Calculated properties

formula & symmetry & theory & remark & ΔE$_{mix}$ vs. P21/m NaAgF$_{2}$ and P21/m NaAuF$_{2}$ [meV atom⁻¹] \\
\hline
AuAgNa$_{2}$F$_{4}$ & Pm, monoclinic & WC & doubtful: it includes the strain energy of another functional's geometry & 15.88 \\